Q: What does r²SCAN give for ZrHf₂GeO₈ (I4̄)?
A: The average ε_∞ is 4.606, the n_avg (long-wavelength limit, mean over directions) is 2.146 and the Δn (n_e − n_o) is -0.085.

Task: estimate the GGA-PBEsol result for sodium lithium indium oxide (Na₃Li₂InO₄) (C2).
Answer: average ε_∞ 3.501 and n_avg (long-wavelength limit, mean over directions) 1.871